Calculations on Fd-3m LuRh2(110) on Fm-3m Cs2TeCl6(110) with r²SCAN+rVV10 yield a shortest film–substrate distance of 2.53 Å and an interface dipole Δ of -0.03 eV.
With r²SCAN+rVV10, we obtain for tetragonal TaTe₄(100) on a hexagonal CdS(112̄0) substrate a shortest film–substrate distance of 2.87 Å and an interface dipole Δ of -0.46 eV.
Calculations on Pm-3m LuMg(110) on P63mc GaN(11-20) with r²SCAN+rVV10 yield a shortest film–substrate distance of 2.18 Å and an interface dipole Δ of -0.452 eV.
With r²SCAN+rVV10, we obtain for I4/mmm WSi2(101) on F-43m InAs(110) a shortest film–substrate distance of 2.33 Å and an interface dipole Δ of 1.01 eV.
Calculations on R-3m Bi(0001) on P-3m1 PtS2(0001) with r²SCAN+rVV10 yield a shortest film–substrate distance of 3.12 Å and an interface dipole Δ of -0.68 eV.
Calculations on CsCl-type HoHg(110) on a SiC(110) [F4̄3m] substrate with r²SCAN+rVV10 yield a shortest film–substrate distance of 2.29 Å and an interface dipole Δ of -1.30 eV.
With r²SCAN+rVV10, we obtain for C49 ZrSi₂(010) on a cubic InAs(110) substrate a shortest film–substrate distance of 2.58 Å and an interface dipole Δ of -1.19 eV.
Calculations on P63mc MoN(10-10) on I4/mcm AgAuF4(100) with r²SCAN+rVV10 yield a shortest film–substrate distance of 1.98 Å and an interface dipole Δ of -2.13 eV.
With r²SCAN+rVV10, we obtain for Pbam Y4C5(100) on Pnma ZrPtGe(100) a shortest film–substrate distance of 2.26 Å and a contact potential difference Φ(Y₄C₅) − Φ(ZrPtGe) of 0.286 eV.
With r²SCAN+rVV10, we obtain for face-centered cubic Ag(100) on a monoclinic V₂Se₉(110) substrate a shortest film–substrate distance of 2.60 Å and an interface dipole Δ of -0.904 eV.
With r²SCAN+rVV10, we obtain for cubic Ir(100) on a spinel ZnCr₂O₄(100) substrate a shortest film–substrate distance of 1.99 Å and an interface dipole Δ of 0.58 eV.
Calculations on cubic AuZn(100) on an orthorhombic NiSi(111) substrate with r²SCAN+rVV10 yield a shortest film–substrate distance of 2.34 Å.
With r²SCAN+rVV10, we obtain for cubic Cu₃VS₄(100) on a kesterite Cu₂ZnSnS₄(001) substrate a shortest film–substrate distance of 2.26 Å.
Calculations on hexagonal AuSn(0001) on a cubic Xe(111) substrate with r²SCAN+rVV10 yield a shortest film–substrate distance of 3.79 Å and an interface dipole Δ of 0.51 eV.
With r²SCAN+rVV10, we obtain for hexagonal MoC(112̄0) on a rhombohedral Ga₂O₃(0001) substrate a shortest film–substrate distance of 2.09 Å and an interface dipole Δ of -0.375 eV.
With r²SCAN+rVV10, we obtain for tetragonal NbTe₄(100) on a monoclinic HfO₂(111̄) substrate a shortest film–substrate distance of 3.11 Å and an interface dipole Δ of -0.568 eV.